DFT results

cubic RhYLiSb (space group F-43m, cubic) / r²SCAN+rVV10 / average electron effective mass: 0.38 m₀
Al6AsN5 (space group P31m) / DFT-HSE06 / average electron effective mass: 0.28 m₀
tetragonal Ga2CS (space group I-42d, tetragonal) / HSEsol / average electron effective mass: 0.33 m₀
SrPbO2 (space group Pmmn) / DFT-PBEsol (remark: doubtful) / average electron effective mass: 0.91 m₀
triclinic C10H22MnN4O16P4 (space group P-1, triclinic) / r²SCAN+U+rVV10 / average electron effective mass: 26.00 m₀
monoclinic IrSm2LiO6 (space group P2_1/c, monoclinic) / DFT-r2SCAN / average electron effective mass: 5.20 m₀
monoclinic Tl3LiS2 (space group C2/m, monoclinic) / r²SCAN+rVV10 / average electron effective mass: 0.52 m₀
rhombohedral ordered K0.5Li1.5S (space group R-3m, rhombohedral) / r²SCAN-L / average electron effective mass: 0.46 m₀
triclinic Cr7P6O24 (space group P-1, triclinic) / r²SCAN+U / average electron effective mass: 6.60 m₀
Rb4La3ScSe8 (space group R-3m) / r²SCAN+rVV10 / average electron effective mass: 0.77 m₀
tetragonal ZrO2, +2.25% shear, axes [100] and [001] / DFT-r2SCAN / average electron effective mass: 0.83 m₀
Rb2LiCoO4 (space group Fddd) / r²SCAN+U / average electron effective mass: 16.00 m₀
Ga5PAs4 (space group I-4) / DFT-PBEsol / average electron effective mass: 0.04 m₀
monoclinic ordered SnSe0.5Te0.5 (space group Cm, monoclinic), +1% [100] uniaxial strain / r²SCAN+rVV10 / average electron effective mass: 0.19 m₀
rhombohedral NiRb4F6 (space group R-3c, rhombohedral) / r²SCAN+U / average electron effective mass: 0.98 m₀
orthorhombic CdCaOS (space group Pmm2, orthorhombic) / MVS / average electron effective mass: 0.21 m₀
orthorhombic ordered Ta0.5Nb0.5VO5 (space group Amm2, orthorhombic) / PBEsol+U / average electron effective mass: 1.11 m₀
rhombohedral Ti2ScNaO6 (space group R3, rhombohedral), at the lattice parameters of NaScPb2O6 / TASK / average electron effective mass: 2.61 m₀
LuTiO3Br (space group C2/m) / DFT-r2SCAN / average electron effective mass: 7.00 m₀
monoclinic TcAcO4Br (space group C2/m, monoclinic) / DFT-r2SCAN / average electron effective mass: 7.60 m₀
BaFe4Sb2O12 (space group I4/m) / r²SCAN+U / average electron effective mass: 8.70 m₀
orthorhombic CdHgBeS3 (space group Imm2, orthorhombic) / DFT (LDA) / average electron effective mass: 0.12 m₀
orthorhombic YbI2 (space group Pnma, orthorhombic) / DFT-HSE06 / average electron effective mass: 0.50 m₀
monoclinic ordered AlTa0.5Nb0.5O4 (space group P2, monoclinic) / DFT-r2SCAN / average electron effective mass: 2.04 m₀